At the r²SCAN+U+rVV10 level, FeSeCl7 (P1) shows an incompressibility of 13 GPa.

At the r²SCAN+rVV10 level, Ga2TeSeS (Cc) shows an energy spacing of the two uppermost valence bands of 0.93 eV.

At the r²SCAN level, HfAuAl (F-43m) (at 600 K) shows a cubic anharmonic force as a percentage of the harmonic force at classical thermal displacements of 19, a % of heat-carrying phonon scattering from 4ph processes of 16 and a coherences' conductivity κC as a percentage of total lattice thermal conductivity of 0.00.

According to DFT-LDA, CaZrO3 (R3c) has a lowest zone-center optical phonon frequency (negative if imaginary) of 183.2 cm^-1.

At the r²SCAN+rVV10 level, the (001) surface plane of In6S7 (P2_1/m) (remark: may be polar) shows a surface energy per unit area of 0.5 J m⁻².

According to r²SCAN+rVV10, NbOCl3 (P-42_1m) has an O quadrupolar coupling constant CQ (absolute value) of 0.958 MHz and a highest O NQR frequency of 0.274 MHz.

At the GGA-PBEsol level, AgCuGa2Se4 (I-4) (at 6 GPa) shows a lowest zone-center optical phonon frequency (negative if imaginary) of 22.38 cm^-1.

According to r²SCAN+rVV10, KMo3S3 (P63/m) has a nearest-neighbour Mo–S distance of 2.49 Å and a nearest-neighbour K–S distance of 3.36 Å.

According to r²SCAN, CrFe2Zn (Cmm2) has a spectral reflectance R(λ) at 450 nm of 55 %, a spectral reflectance R(λ) at 550 nm of 59 %, a spectral reflectance R(λ) at 633 nm of 59 % and a spectral reflectance R(λ) at 650 nm of 60 %.

At the r²SCAN+U level, MgV(CO3)2 (R-3) (at 600 K) shows a phonon frequency at 50% of cumulative κ_lat (grain size 100 nm) of 143 cm^-1 and a phonon frequency at 90% of cumulative κ_lat (grain size 100 nm) of 273 cm^-1.

According to r²SCAN, Co2B (I4/mcm) (at 600 K) has a median mean free path of heat-carrying phonons of 16 nm, a median group velocity of heat-carrying phonons of 3.7 km/s and a median relaxation time τ of the heat carriers of 3.6 ps.

According to r²SCAN, La3AlHf5Se3S10 (C2/m) has a total magnetic moment per atom of 0.0 μ_B/atom.

According to CHGNet 0.3.0 (machine-learned potential), CoIn2TiO6 (R3) has a G_VRH of 37.07 GPa, a VRH Young's modulus of 98.27 GPa, a single-crystal elastic constant C11 of 177.2 GPa, a single-crystal elastic constant C12 of 101.4 GPa, a single-crystal elastic constant C13 of 55.13 GPa and a single-crystal elastic constant C33 of 111.5 GPa.

According to r²SCAN+rVV10, NH4ZrF5·H2O (P2_1/c) has a distance to the convex hull of 0.0 meV per atom, a cohesive energy per atom of 4.42 eV atom⁻¹ and a ρ of 2.86 g/cm³.

According to r²SCAN, LaCrAsO (P4/nmm) has a lanthanum phonon band centre of 133 cm^-1, a chromium phonon band centre of 181 cm^-1, an arsenic phonon band centre of 147 cm^-1 and an oxygen phonon band centre of 368 cm^-1.

According to r²SCAN+U, Mg5MnO6 (C2/m) has a nearest-neighbour Mg–O distance of 2.07 Å and a nearest-neighbour Mn–O distance of 2.17 Å.

At the r²SCAN level, Ti4InSnC2 (P-6m2) shows a nearest-neighbour Ti–C distance of 2.12 Å, a nearest-neighbour Ti–Sn distance of 2.96 Å and a nearest-neighbour Ti–In distance of 3.02 Å.

At the r²SCAN level, MgNiIn4 (I4/mcm) shows a mean Bader basin volume V_Bader of Mg of 6.7 Å³, a mean Bader basin volume V_Bader of Ni of 18.3 Å³ and a mean Bader basin volume V_Bader of In of 25.6 Å³.

At the r²SCAN level, NbCuAl (I4mm) shows a niobium 4d occupation number per atom of 4.4, an occupied Nb 4d band center relative to the Fermi level of -2.28 eV, a copper 3d occupation number per atom of 9.7, an occupied Cu 3d band center relative to the Fermi level of -3.89 eV, an aluminum 3p occupation number per atom of 2.4 and an occupied Al 3p band center relative to the Fermi level of -3.94 eV.

According to r²SCAN+U and HSE06, Co3O2(BO3) (Pbam) has a frequency of the most intense IR-active phonon of 1218 cm^-1, an IIR of the strongest band of 1702 km/mol, an IR intensity summed over all modes of 6364 km/mol and an ωLO,max of 1364 cm^-1.

At the r²SCAN level, In4Al2P3Sb3 (P3m1) (-0.8% uniaxial strain along [11-20]) (remark: without LO-TO splitting) shows a highest optical phonon frequency at Γ of 426 cm^-1.

According to r²SCAN, Pd3Cu2Zn4 (C2/m) has an ε2 at 3 eV excluding the intraband (Drude) term of 6.7 and an ε2 at 5 eV excluding the intraband (Drude) term of 6.3.

According to r²SCAN, Hf3InPbB4 (P3m1) has a total magnetic moment per atom of 0.0 μ_B/atom.

According to r²SCAN + spin-orbit coupling, Ti2CrCu (P4/mmm) has a μ_orb of Ti (spins ∥ c) of -0.002 μ_B and a titanium orbital moment m_orb for S ∥ a of -0.002 μ_B.

At the r²SCAN level, Co8Rh15ZrS32 (Cm) shows a ρ of 5.44 g/cm³, an energy relative to competing phases of 5 meV per atom, a cohesive energy per atom of 4.59 eV atom⁻¹ and a density of states at the Fermi level of 0.05 per eV per atom.

According to rVV10, Ru6GeSi2 (P-62m) has a volume of 14 A^3/atom.

According to PET-OMat-S (machine-learned potential), Co2PdNi (P-6m2) has a ΔHf of 0.1 eV atom⁻¹.

According to r²SCAN + spin-orbit coupling, GeAs4Se8 (F-43m) (remark: The undoped crystal's own electrons and holes change the coefficient by 10 μV/K or more up to 10¹⁸ per cm³ at 600 K and up to 10¹⁹ at 900 K, and the second set's often at heavier doping and lower temperature too. Those values, of which some even have their sign reversed, hang on the gap, and on giving electrons and holes the same relaxation time. r2SCAN usually makes a gap too narrow. HSE06 gives these bands a gap of 0.85 eV) has a σ/τ at zero doping and T = 300 K of 0.00013 ×10¹⁸ per Ω m s, a σ/τ at zero doping and T = 600 K of 0.072 ×10¹⁸ per Ω m s and a σ/τ at zero doping and T = 900 K of 0.72 ×10¹⁸ per Ω m s.

At the PET-OMat-S (machine-learned potential) level, PbCdSnTe3 (P3m1) shows a lowest zone-center optical phonon frequency (negative if imaginary) of 27.38 cm^-1.

According to r²SCAN with HSE06 band edges, V_Mg in MgP2 (P4_32_12) (remark: further charges may be stable) has a 300 K emission peak width (FWHM) for capture of a VBM hole by the -2 charge state of 0.21 eV.

According to r²SCAN+rVV10 with HSE06 band edges, N on S's site in SnS2 (R-3m) (site 6c at 0 0 0.14) has a zero-phonon line (ZPL) for hole capture at q = -1 of 1.34 eV, a relaxation energy for hole capture in charge state -1 of 0.57 eV, a mean phonon energy ħω for hole capture at q = -1 of 27 meV, a lower-bound estimate of the Huang–Rhys parameter S for hole trapping in charge state -1 of 21.5, a ΔEb (classical, nonradiative hole capture, q = -1) of 0.26 eV and a luminescence band maximum for radiative capture of a hole by the defect with charge -1 of 0.77 eV.

According to r²SCAN, NaEuAs2O7 (C2) has a europium site moment of 5.91 μ_B.